Computed values

| Compound | Symmetry | Functional | Sliding barrier ΔE_slide [meV/Å²] | Interlayer sliding barrier (at the harder gap if there are two) [meV/Å²] |
|---|---|---|---|---|
| TaCo2Te2 | Pnma | r2SCAN+rVV10 | 1.73 | 1.73 |